Formula  Space group  Method  Result
monoclinic GaAl3As3Sb  Cm  SevenNet-l3i5 (machine-learned potential)  unit-cell volume 403.3 Å³; number of formula units Z 2
Fe3Al2Si4  Cmcm  PBE  conventional cell volume 450.0 Å³; number of atoms in the cell 36; volume per atom 12.50 Å³
orthorhombic Mg2ZnCdPt2O8  Imm2  PBEsol  unit cell volume 323.6 Å³; number of formula units Z 2
Ba9Dy4Ga2O18  P-3  HSE06  volume of the unit cell (66 atoms) 1096 Å³